Q: What does r2SCAN+rVV10 give for monoclinic InRhF6 in C2/m (at T = 300 K)?
A: The median free path of the heat carriers is 5.0 nm, the median velocity of the phonons responsible for heat conduction is 3.0 km/s and the median τ of heat-carrying phonons is 1.5 ps.